Task: estimate the PBEsol result for fluorite-type Al₂Au (10 GPa).
Answer: electrical resistivity at 300 K 5 uOhm cm
In experiments on Al2Au (Fm-3m) at ambient pressure, the resistivity is 8 μΩ cm.

Task: estimate the PBEsol result for Zn₂Ca in Imma, no. 74.
Answer: electrical resistivity at 300 K 21 uOhm cm

Task: estimate the r2SCAN result for YBe2Al2 in I4/mmm.
Answer: electrical resistivity at 300 K 9 uOhm cm

Q: What does r2SCAN give for CuY in Pm-3m?
A: The electrical resistivity at 300 K is 18 uOhm cm.